When intermetallic Ba2AgIn2 (C2/m, #12) is calculated with PET-OMAD-S (machine-learned potential), the cell volume is 628.6 Å³, the number of atoms in the cell is 20 and the volume per atom is 31.43 Å³.
We ran r2SCAN on ordered Ga0.5Al0.5N (C2/m, #12) and found that its unit cell volume is 167.0 Å³ and its number of atoms in the cell is 16.
When cadmium iron sulfide (CdFe2S4) (I-4, #82) is calculated with r2SCAN, the unit-cell volume is 316.0 Å³ and the number of atoms in the cell is 14.
We ran MACE-MPA-0 (machine-learned potential) on intermetallic Li4Au2PbSn (R3m, #160) and found that its unit cell volume (hexagonal axes, Z = 3) is 433.9 Å³.